First-principles data

Crystal  Symmetry  System  Theory  Remark  Result
monoclinic zirconium dioxide  #14  Mg$_\text{Zr}$–Y$_\text{Zr}$ pair  PBE0  -  binding energy of the complex (energy released on pairing) for Mg$_\text{Zr}^{0}$ + Y$_\text{Zr}^{-1}$ -> (Mg$_\text{Zr}$-Y$_\text{Zr}$)$^{-1}$ 0.20 eV; binding energy of the complex (energy released on pairing) for Mg$_\text{Zr}^{-2}$ + Y$_\text{Zr}^{-1}$ -> (Mg$_\text{Zr}$-Y$_\text{Zr}$)$^{-3}$ -0.25 eV
hexagonal lanthana  -  H$_\text{i}$–O$_\text{i}$ pair  DFT-r2SCAN  -  binding energy of the complex (energy released on pairing) for H$_\text{i}^{+1}$ + O$_\text{i}^{0}$ -> (H$_\text{i}$-O$_\text{i}$)$^{+1}$ 0.01 eV; binding energy of the complex (energy released on pairing) for H$_\text{i}^{+1}$ + O$_\text{i}^{-2}$ -> (H$_\text{i}$-O$_\text{i}$)$^{-1}$ 0.92 eV
diamond-cubic germanium  #227  C$_\text{Ge}$–C$_\text{Ge}$ pair  DFT-HSE06  -  binding energy of the complex (energy released on pairing) for C$_\text{Ge}^{0}$ + C$_\text{Ge}^{0}$ -> (C$_\text{Ge}$-C$_\text{Ge}$)$^{0}$ -1.11 eV; binding energy of the complex (energy released on pairing) for C$_\text{Ge}^{0}$ + C$_\text{Ge}^{0}$ + e⁻ -> (C$_\text{Ge}$-C$_\text{Ge}$)$^{-1}$ -0.88 eV; binding energy of the complex (energy released on pairing) for C$_\text{Ge}^{0}$ + C$_\text{Ge}^{0}$ + 2 e⁻ -> (C$_\text{Ge}$-C$_\text{Ge}$)$^{-2}$ -0.76 eV; binding energy of the complex (energy released on pairing) for C$_\text{Ge}^{0}$ + C$_\text{Ge}^{0}$ + 3 e⁻ -> (C$_\text{Ge}$-C$_\text{Ge}$)$^{-3}$ -0.69 eV
corundum (aluminum oxide)  -  La$_\text{Al}$–Vac$_\text{Al}$ pair  DFT-r2SCAN  La_Al–v_Al(-3) may not be converged; La_Al–v_Al can rearrange into a lower defect; v_Al can rearrange into a lower defect  binding energy of the complex (energy released on pairing) for La$_\text{Al}^{0}$ + Vac$_\text{Al}^{-3}$ -> (La$_\text{Al}$-Vac$_\text{Al}$)$^{-3}$ 0.74 eV
4H-silicon carbide  #186  N$_\text{C}$–P$_\text{Si}$ pair  DFT-HSE06  -  binding energy of the complex (energy released on pairing) for Fermi energy at the valence band edge -1.11 eV; binding energy of the complex (energy released on pairing) for Fermi energy at mid-gap -1.11 eV; binding energy of the complex (energy released on pairing) for Fermi energy at the conduction band edge 1.12 eV; binding energy of the complex (energy released on pairing) for neutral defects 1.12 eV
alpha-quartz germania  -  Hf$_\text{Ge}$–Vac$_\text{O}$ pair  DFT-HSE06  -  binding energy of the complex (energy released on pairing) for Hf$_\text{Ge}^{0}$ + Vac$_\text{O}^{+2}$ -> (Hf$_\text{Ge}$-Vac$_\text{O}$)$^{+2}$ 1.05 eV; binding energy of the complex (energy released on pairing) for Hf$_\text{Ge}^{0}$ + Vac$_\text{O}^{0}$ -> (Hf$_\text{Ge}$-Vac$_\text{O}$)$^{0}$ -0.53 eV
monoclinic hafnia  #14  Ca$_\text{Hf}$–Si$_\text{Hf}$ pair  DFT-HSE06  some electrons of Ca_Hf–Si_Hf(-3) may be the host's own  binding energy of the complex (energy released on pairing) for Ca$_\text{Hf}^{-2}$ + Si$_\text{Hf}^{-1}$ -> (Ca$_\text{Hf}$-Si$_\text{Hf}$)$^{-3}$ 0.20 eV
diamond cubic silicon  #227  Bi$_\text{Si}$–In$_\text{Si}$ pair  DFT-HSE06  -  binding energy of the complex (energy released on pairing) for Fermi energy at the valence band edge 0.48 eV; binding energy of the complex (energy released on pairing) for Fermi energy at mid-gap 0.61 eV; binding energy of the complex (energy released on pairing) for Fermi energy at the conduction band edge 0.57 eV; binding energy of the complex (energy released on pairing) for neutral defects 1.58 eV
α-quartz silicon dioxide  -  Vac$_\text{O}$–Vac$_\text{Si}$ pair  DFT-HSE06  v_O–v_Si(-4) may not be converged; v_Si(-4) may not be converged  binding energy of the complex (energy released on pairing) for Fermi energy at the conduction band edge 0.97 eV
zinc-blende gallium(III) arsenide  -  Zn$_\text{Ga}$–Vac$_\text{Ga}$ pair  DFT-HSE06  Zn_Ga–v_Ga(0) can rearrange into a lower defect; the host may rearrange around Zn_Ga–v_Ga(0); Zn_Ga–v_Ga can rearrange into a lower defect; v_Ga can rearrange into a lower defect  binding energy of the complex (energy released on pairing) for Fermi energy at the valence band edge 0.43 eV; binding energy of the complex (energy released on pairing) for neutral defects 0.43 eV
zircon-type hafnium orthosilicate  -  P$_\text{Si}$–P$_\text{Si}$ pair  DFT-HSE06  -  binding energy of the complex (energy released on pairing) for Fermi energy at the valence band edge -0.26 eV; binding energy of the complex (energy released on pairing) for Fermi energy at mid-gap -0.26 eV; binding energy of the complex (energy released on pairing) for neutral defects 2.16 eV
β-gallium(III) oxide  -  Fe$_\text{Ga}$–S$_\text{O}$ pair  DFT-HSE06  Fe_Ga–S_O(+6) may not be converged; the host may rearrange around Fe_Ga–S_O(+6); S_O(+4) may not be converged; the host may rearrange around S_O(+4)  binding energy of the complex (energy released on pairing) for Fermi level at the host's own trapped hole's level 0.47 eV